[DFT (r2SCAN)] Al1 Li2 Si1 in #216: total spin moment per formula unit = 0.00 μB
[r2SCAN+D4] Al4 Fr1 Li1 Sb2 Te4 in #1: total magnetic moment = 0.00 μB per formula unit
[DFT (r2SCAN)] Ge1 N3 Sr3 in #148: total spin moment = 0.00 μB per formula unit
[r2SCAN+rVV10] Ga4 In1 Te7 in #31: magnetic moment = 0.00 μB/formula unit
[DFT (r2SCAN)] La3Ni2RhPt6 in R-3m: total magnetization per formula unit = 0.00 μ_B
[DFT (r2SCAN)] Hf₂CS MAX phase: total spin moment = 0.00 μB per formula unit
[r2SCANh] Cu5 Li1 S42 Si6 Y18 in #146: total spin moment = 0.00 μB per formula unit
[DFT (r2SCAN)] Cl6 Cu2 Zr1 in #148: total magnetic moment = 0.00 μB per formula unit
[DFT (r2SCAN)] ZrVNi in Imma: magnetic moment = 0.5 μB per formula unit
[DFT (r2SCAN)] As2 Cu1 Gd1 in #129: total spin moment per formula unit = 0.00 μB
[DFT (r2SCAN)] Cu1 Mn2 S3 in #9 (remark: the magnetic order is undecided): total spin moment = 0.00 μB per formula unit
[DFT (r2SCAN)] Cu5 F14 Sr2 in #15: net moment = 0.00 μB/formula unit
[r2SCAN+D4] As2 S5 Si1 in #113: total magnetic moment = 0.00 μB/formula unit
[rev-vdW-DF2] Si24PoSe47 in P1: total magnetic moment = 0.00 μB/formula unit
[DFT (r2SCAN)] LiBaCa3C6N3 in R3m: net magnetic moment = 0.00 μB per formula unit
[r2SCAN+U] Mn1 O6 Sr2 Ta1 in #12: total magnetic moment = 0.00 μB per formula unit
[DFT (r2SCAN)] UBi in Pm-3m: total spin moment = 3.09 μB per formula unit
[DFT (r2SCAN)] Al1 Li3 P2 in #122: magnetic moment per formula unit = 0.00 μB
[DFT (r2SCAN)] N1 O7 Sc8 in #166: total magnetic moment per formula unit = 0.00 μB
[DFT (r2SCAN)] ScCu2In5 in Cmcm: net magnetic moment = 0.00 μB per formula unit
[DFT (r2SCAN)] La5CuPb3 in P63/mcm: magnetic moment = 1.87 μB per formula unit
[DFT (r2SCAN)] Ba4 Nb3 O12 Ti1 in #229: magnetic moment = 0.00 μB per formula unit
[optPBE-vdW] Au9 Mn1 Ta2 in #123 (remark: another spin order may be lower): net magnetic moment = 5.09 μB/formula unit
[LAK] Rb3Al3Si20 in Pm-3n: magnetic moment per formula unit = 0.00 μB
[vdW-DF-cx] Co1 Sn1 in #221 (remark: another spin order may be lower): magnetic moment per formula unit = 0.57 μB
[DFT (r2SCAN)] B1 Ga3 O6 in #62: total spin moment per formula unit = 0.00 μB
[r2SCAN+D4] Br6 H6 N2 Si3 in #1: total spin moment = 0.00 μB/formula unit
[DFT (r2SCAN)] Cr1 Ge2 Hf1 in #55: total spin moment = 0.00 μB per formula unit
[DFT (PBEsol)] Cd2 Mn1 O3 in #186 (remark: not the ground state): total spin moment per formula unit = 4.79 μB
[DFT (r2SCAN)] Ni3 Pd5 Se2 in #1 (remark: the magnetic order is undecided): total spin moment = 0.54 μB/formula unit
[rev-vdW-DF2] Mo1 Nb1 O5 in #38 (remark: another spin order may be lower): net moment = 0.52 μB/formula unit
[DFT (r2SCAN)] Ba1 O6 Sn1 Te1 in #149: net moment per formula unit = 0.00 μB